crystal & symmetry & functional & maximum magnitude of the atomic-sphere moment μ(Ti) [μ_B] \\
\hline
MoTe$_{4}$Ti$_{4}$ & I4/m, No. 87 & HSE06 hybrid DFT & 0.92 \\